Simulation summary

Calculations on Ba2CaCuMn2F14 (space group C2/c) (at 300 kelvin) with r2SCAN+U yield a lattice thermal conductivity (a) of 1.1 W/(m K), a lattice thermal conductivity (b) of 1.3 W/(m K) and a lattice thermal conductivity (c) of 1.2 W/(m K).
With DFT-r2SCAN, we obtain for Cu4HfS4 (space group I-42m) (at 300 kelvin) a lattice thermal conductivity of 1.3 W/(m K), an isotopically pure lattice thermal conductivity of 1.3 W/(m K), a lattice thermal conductivity in 100 nm grains of 0.95 W/(m K), a lattice thermal diffusivity of 0.64 mm²/s, an isochoric heat capacity of 2.10 MJ/(m³ K) and a heat capacity weighted anharmonic linewidth percent of frequency of 6.2.
Calculations on Gd4Zr3O12 (space group P-1) (at 300 kelvin) with DFT-r2SCAN yield a lattice thermal conductivity (a) of 6.1 W/(m K), a lattice thermal conductivity (b) of 6.6 W/(m K) and a lattice thermal conductivity (c) of 5.1 W/(m K).
Calculations on copper(II) hexafluorotitanate (space group P-1) (at 300 kelvin) with DFT-r2SCAN yield a lattice thermal conductivity (a) of 2.9 W/(m K), a lattice thermal conductivity (b) of 2.3 W/(m K) and a lattice thermal conductivity (c) of 3.8 W/(m K).
With r2SCAN+U, we obtain for LiCo2O4 (space group P2/m) (at 300 kelvin) a lattice thermal conductivity of 17 W/(m K), an isotopically pure lattice thermal conductivity of 17 W/(m K), a lattice thermal conductivity in 100 nm grains of 12 W/(m K), a lattice thermal diffusivity of 5.6 mm²/s, an isochoric heat capacity of 3.12 MJ/(m³ K) and a heat capacity weighted anharmonic linewidth percent of frequency of 2.9.
With r2SCAN+rVV10, we obtain for YInBr6 (space group C2) (at 300 K) a lattice thermal conductivity (a) of 0.99 W/(m K), a lattice thermal conductivity (b) of 0.95 W/(m K) and a lattice thermal conductivity (c) of 0.49 W/(m K).
With r2SCAN+rVV10, we obtain for BaGaAlS4 (space group P4/nbm) (at 300 K) a lattice thermal conductivity of 4.5 W/(m K), an isotopically pure lattice thermal conductivity of 4.5 W/(m K), a lattice thermal conductivity in 100 nm grains of 3.0 W/(m K), a lattice thermal diffusivity of 3.1 mm²/s, an isochoric heat capacity of 1.44 MJ/(m³ K) and a heat capacity weighted anharmonic linewidth percent of frequency of 1.7.
Calculations on rubidium sulfide (space group Pnma) (at 300 kelvin) with r2SCAN+rVV10 yield a lattice thermal conductivity (a) of 0.61 W/(m K), a lattice thermal conductivity (b) of 0.70 W/(m K) and a lattice thermal conductivity (c) of 0.76 W/(m K).